formula, space group, functional, r²SCAN energy gap without spin-orbit interaction [eV]
Re₂NaK₃O₉, "P6₃/mmc, no. 194", DFT (r2SCAN), 2.31
HfAgCsSe₃, "P2₁/m, no. 11", DFT (r2SCAN), 0.94
C₁₀H₈F₂O₂, "P1̄, no. 2", DFT (r2SCAN), 4.87
AuKCsP, "P2₁/m, no. 11", DFT (r2SCAN), 1.01
CsPaP₂O₈, "P3̄, no. 147", DFT (r2SCAN), 2.95
C₁₁H₁₃BrO₃, "C2, no. 5", DFT (r2SCAN), 4.25
Mo₃Ga₂O₁₂, "Pbcn, no. 60", DFT (r2SCAN), 4.21
Sc₂La₂SrO₇, "I4/mmm, no. 139", DFT (r2SCAN), 3.87
ZnBa₃Sb₂O₉, "P3̄m1, no. 164", DFT (r2SCAN), 0.98
Ti₄Pb₃BaO₁₂, "Pmm2, no. 25", DFT (r2SCAN), 2.23
C₆H₈FeN₄O₃, "P1̄, no. 2", DFT (r2SCAN), 2.20
InGeTaO₆, "P3̄1c, no. 163", DFT (r2SCAN), 3.68